Calculated properties

[HSE03] Si₃CGe₂ (Cm, monoclinic), V(Si)⁰ (site 1 of 3), 36-atom cell: mean density of states in a window of roughly ±0.4 eV centred on E_F = 0.162 states/eV per atom
[DFT (r2SCAN)] Y₆AsP₄Bi (C2/m, monoclinic), -0.8% uniaxial strain along [001]: mean density of states in a window of roughly ±0.4 eV centred on E_F = 0.108 states/eV per atom, E_strain = 0.629 meV/atom, stress along the uniaxial loading direction (positive for tension) = -0.997 GPa
[DFT (r2SCAN)] Sr₄RuFe₃O₁₂ (P4/mmm, tetragonal), Bᵢ⁰, 40-atom cell (remark: doubtful): mean density of states in a window of roughly ±0.4 eV centred on E_F = 0.192 states/eV per atom, net spin magnetic moment per cell = 29 Bohr magnetons
[DFT (r2SCAN)] CeWO₄ (C2/c, monoclinic): mean density of states in a window of roughly ±0.4 eV centred on E_F = 0.447 states/eV per atom, spin polarization near the Fermi level = -19.84 %, largest local spin magnetic moment μ_spin = 0.768 Bohr magnetons
[DFT (r2SCAN)] ZrNi₂Cu₃ (Cmmm, orthorhombic): mean density of states in a window of roughly ±0.4 eV centred on E_F = 0.579 states/eV per atom
[DFT-PBEsol] SrIn₄Ga₃ (P4/mmm, tetragonal), Al(Ga) (5-fold site), 1 in 12: mean density of states in a window of roughly ±0.4 eV centred on E_F = 0.343 states/eV per atom
[DFT-PBEsol] Hf₅TiN₆ (P6̄m2, hexagonal), Nb(Hf) (site 3 of 3), 1 in 20: mean density of states in a window of roughly ±0.4 eV centred on E_F = 0.261 states/eV per atom
[r2SCAN+rVV10+SOC] ordered In₀.₅Ga₁.₅NSb (C2, monoclinic): mean density of states in a window of roughly ±0.4 eV centred on E_F = 0.143 states/eV per atom
[DFT (r2SCAN)] Ag2InSeS2 (Cc), +1% biaxial strain in the (001) plane (remark: doubtful: the average over energy may be far from the value at the Fermi level itself, and can even change the other way): mean density of states in a window of roughly ±0.4 eV centred on E_F = 0.481 states/eV per atom
[DFT-PBEsol] NiSiP2 (P3m1), Sn substituting for Si, 11.1% Sn (remark: doubtful: this method may have relaxed the cell to another structure than the given one): mean density of states in a window of roughly ±0.4 eV centred on E_F = 0.355 states/eV per atom
[hybrid DFT (HSE06)] Ni₁₂P₅ (P1̄, triclinic), V(Ni)⁰ (12-fold site), 34-atom cell: mean density of states in a window of roughly ±0.4 eV centred on E_F = 0.361 states/eV per atom
[vdW-DF3-opt1] TiSbSe₄, two-dimensional (2D) nanosheet: mean density of states in a window of roughly ±0.4 eV centred on E_F = 0.357 states/eV per atom